Computed values

Crystal  Space group  System  Theory  Remark  Result  experiment
tetragonal CaB2C2  I4/mcm  neutral V_{C}, C-rich  r²SCAN  -  formation energy 2.67 eV  -
tetragonal Ta2Co2AlSb  I-42d  300 K  r²SCAN  -  frequency below which heat is carried (50%) 69 cm-1; frequency below which heat is carried (90%) 136 cm-1  -
tetragonal La15Mg4In  P4/mmm  -  r²SCAN  -  colour CIELAB (L*) 88; colour CIELAB (a*) -2; colour CIELAB (b*) 5; colour CIELAB (C*) 5  -
tetragonal LaYPd5Ge2  P4/mmm  -  r²SCAN  -  elastic constant (C11) 152 GPa; elastic constant (C12) 92.3 GPa; elastic constant (C13) 104 GPa; elastic constant (C33) 175 GPa; elastic constant (C44) 47.4 GPa; elastic constant (C66) 36.7 GPa  -
cubic Pd3Te4  Fd-3m  -  PBEsol + spin-orbit coupling  -  superconducting gap 0.078 meV; London penetration depth 68 nm; coherence length 770 nm; Sommerfeld coefficient with phonon enhancement 16 mJ/(K² mol of formula units); states of both spins at Fermi level 0.64 per eV per atom; plasma energy 3.5 eV  -
cubic TaV4Mo  F-43m  -  r²SCAN  -  states at Fermi level with spin-orbit coupling 0.26 per eV per atom  -
LiMnAsO5  P-1  neutral Li vacancy, 32-atom cell  r²SCAN  -  net spin moment of the cell 1 μB; largest spin moment on one atom 2.687 μB  -
monoclinic ZnFe2Cl8  C2/m  -  r2SCAN+U+rVV10  -  energy above hull 72 meV/atom; density 2.75 g/cm³  -
tetragonal BaCa2LaRu  P4/mmm  -  r²SCAN  -  electrons outside the atoms per formula unit 0.13  -
tetragonal Ba4BiSbO  I4mm  -  HSE06 + spin-orbit coupling  -  undoped conductivity over relaxation time (a, 600 K) 0.0044 ×10¹⁸ per Ω m s; undoped conductivity over relaxation time (a, 900 K) 0.074 ×10¹⁸ per Ω m s; undoped conductivity over relaxation time (c, 600 K) 0.00065 ×10¹⁸ per Ω m s; undoped conductivity over relaxation time (c, 900 K) 0.011 ×10¹⁸ per Ω m s  -
PdAl2  P-62m  -  HSE06  doubtful: it includes the strain energy of another functional's geometry  energy relative to the Fm-3m structure 16.19 meV/atom  -
monoclinic Sc2PdZn6  C2/m  -  r²SCAN  -  elastic constant (C11) 152 GPa; elastic constant (C12) 60.0 GPa; elastic constant (C13) 79.3 GPa; elastic constant (C22) 140 GPa; elastic constant (C23) 103 GPa; elastic constant (C33) 121 GPa  -
rhombohedral ordered Ba3As0.5P1.5  R3  electrons  r2SCAN + spin-orbit coupling  -  Seebeck coefficient at 600 K (doping 1e+18 per cm³) -435 μV/K; Seebeck coefficient at 600 K (doping 1e+19 per cm³) -243 μV/K; Seebeck coefficient at 600 K (doping 1e+20 per cm³) -90 μV/K  -
triclinic IrP3O9  P-1  holes  HSE06 + spin-orbit coupling  The holes are so heavy that they may hop rather than move in bands, which the calculation assumes  Seebeck coefficient at 900 K (doping 1e+18 per cm³) 782 μV/K; Seebeck coefficient at 900 K (doping 1e+19 per cm³) 583 μV/K; Seebeck coefficient at 900 K (doping 1e+20 per cm³) 384 μV/K; Seebeck coefficient at 900 K (doping 1e+21 per cm³) 181 μV/K  -
CdS  P3221  -  SCAN+rVV10  -  formation energy -0.71 eV per atom  CdS (P63mc): formation enthalpy = -161.9 kJ/mol (single crystal, 298 K)
rhombohedral Ba2Pd6SbAs  R-3m  -  r²SCAN  -  absorption of a small sphere in water (400 to 700 nm) 21 μm²/μm³; absorption of a small sphere in water (700 to 1350 nm) 7.3 μm²/μm³  -
tetragonal MgLa2Sn9  P4/mmm  neutral V_{Sn} (site 2 of 4), 24-atom host supercell, chemical potentials taken from the elemental phases  PET-OMAD-S (machine-learned potential)  -  formation energy 0.59 eV  -
monoclinic BiAsSe3  P21/m  holes  HSE06 + spin-orbit coupling  -  highest power factor over relaxation time (with a coefficient of at least 100 microvolt per K, 300 K) 4.9 ×10¹⁰ W/(m K² s)  -
rhombohedral CaTiO3  R-3  -  GGA-PBEsol  -  elastic constant C44 58.89 GPa; highest zone-centre vibration of the computed cell 692.4 cm⁻¹; Poisson's ratio (Hill average) 0.312; longitudinal speed of sound in a polycrystal 7.829 km/s; transverse speed of sound in a polycrystal 4.088 km/s; elastic Debye temperature 595.7 K  CaTiO3 (perovskite, Pnma): Poisson's ratio = 0.25, longitudinal speed of sound = 8.84 km/s (isotropic aggregate value), transverse speed of sound = 5.07 km/s (isotropic aggregate value), Debye temperature = 750 K (from elastic constants, from room-temperature mean sound velocity)
triclinic C10H17N3O5  P-1  -  r2SCAN+rVV10  -  electrons per atom (filled shells, N 2p) 3.9; band centre from the valence band top (filled shells, N 2p) -5.78 eV  -
monoclinic Mg8SbP3N12  Cm  (010)-oriented surface, atoms: as cut  DD-RSH-CAM, as a correction to r2SCAN+rVV10  -  surface ionisation energy by DD-RSH-CAM 4.41 eV; surface electron affinity by DD-RSH-CAM -0.41 eV  -
LTO La2CuO4  -  double counting: following, kelvin: 600  PBEsol+DMFT at 600 K  -  magnetic ions' share of the states at the poorer edge of the gap by DMFT, taken as 0 if there is no gap or a wide band sets it 61 %  -
hexagonal Hf2CoAl3  P63/mmc  -  r2SCAN + spin-orbit coupling  -  orbital moments (spins along c, Co) 0.107 μB; orbital moments (spins along a, Co) 0.074 μB  -
monoclinic OsPd8Au3Sn12  P2/m  -  r²SCAN  -  volume 20.7 Å³ per atom  -